{"compound": "B1 Cu1 S1 Se1", "space_group": "I2_12_12_1", "method": "DFT-r2SCAN", "average vibrational frequency of the copper atoms [cm-1]": 134, "average vibrational frequency of the boron atoms [cm-1]": 543, "average vibrational frequency of the selenium atoms [cm-1]": 196, "average vibrational frequency of the sulfur atoms [cm-1]": 317}
{"compound": "Al8 Fe4 La1", "space_group": "I4/mmm", "method": "DFT-r2SCAN", "average vibrational frequency of the lanthanum atoms [cm-1]": 126, "average vibrational frequency of the iron atoms [cm-1]": 205, "average vibrational frequency of the aluminum atoms [cm-1]": 264}
{"compound": "Al1 Au1 Y1", "space_group": "Pnma", "method": "DFT-r2SCAN", "average vibrational frequency of the yttrium atoms [cm-1]": 129, "average vibrational frequency of the gold atoms [cm-1]": 86, "average vibrational frequency of the aluminum atoms [cm-1]": 248}
{"compound": "F4 Ti1", "space_group": "P2_1/c", "method": "r2SCAN+rVV10", "average vibrational frequency of the titanium atoms [cm-1]": 355, "average vibrational frequency of the fluorine atoms [cm-1]": 316}
{"compound": "NiSn2F6", "space_group": "P-3", "method": "r2SCAN+U+rVV10", "average vibrational frequency of the nickel atoms [cm-1]": 221, "average vibrational frequency of the tin atoms [cm-1]": 102, "average vibrational frequency of the fluorine atoms [cm-1]": 252}
{"compound": "Fe6GaGe", "space_group": "P4/mmm", "method": "DFT-r2SCAN", "average vibrational frequency of the iron atoms [cm-1]": 210, "average vibrational frequency of the gallium atoms [cm-1]": 190, "average vibrational frequency of the germanium atoms [cm-1]": 183}
{"compound": "Fe2 K2 O5 Rb4", "space_group": "C2/m", "method": "r2SCAN+U", "average vibrational frequency of the rubidium atoms [cm-1]": 80, "average vibrational frequency of the potassium atoms [cm-1]": 144, "average vibrational frequency of the iron atoms [cm-1]": 219, "average vibrational frequency of the oxygen atoms [cm-1]": 301}
{"compound": "Ba1 Ca1 Ga4 O8", "space_group": "Imm2", "method": "DFT-r2SCAN", "average vibrational frequency of the barium atoms [cm-1]": 89, "average vibrational frequency of the calcium atoms [cm-1]": 206, "average vibrational frequency of the gallium atoms [cm-1]": 255, "average vibrational frequency of the oxygen atoms [cm-1]": 444}
{"compound": "O9 P3 W1", "space_group": "Cc", "method": "r2SCAN+U", "average vibrational frequency of the tungsten atoms [cm-1]": 159, "average vibrational frequency of the phosphorus atoms [cm-1]": 651, "average vibrational frequency of the oxygen atoms [cm-1]": 533}
{"compound": "Tl2PdCl6", "space_group": "Fm-3m", "method": "r2SCAN+rVV10", "average vibrational frequency of the thallium atoms [cm-1]": 38, "average vibrational frequency of the palladium atoms [cm-1]": 209, "average vibrational frequency of the chlorine atoms [cm-1]": 174}
{"compound": "Cd1 Mg1 S1 Se1", "space_group": "P3m1", "method": "r2SCAN+rVV10", "average vibrational frequency of the magnesium atoms [cm-1]": 241, "average vibrational frequency of the cadmium atoms [cm-1]": 104, "average vibrational frequency of the selenium atoms [cm-1]": 151, "average vibrational frequency of the sulfur atoms [cm-1]": 230}
{"compound": "As1 Ca2 Mg1 Sb1", "space_group": "Cmc2_1", "method": "r2SCAN+rVV10", "average vibrational frequency of the calcium atoms [cm-1]": 161, "average vibrational frequency of the magnesium atoms [cm-1]": 238, "average vibrational frequency of the antimony atoms [cm-1]": 107, "average vibrational frequency of the arsenic atoms [cm-1]": 136}